{"compound": "Lu2Bi2Hf3O12", "space_group": "P-1", "method": "r²SCAN", "total spin moment [μB/formula unit]": 0.00}
{"compound": "PtCo8", "space_group": "I4/mmm", "method": "LDA", "total spin moment [μB/formula unit]": 13.49}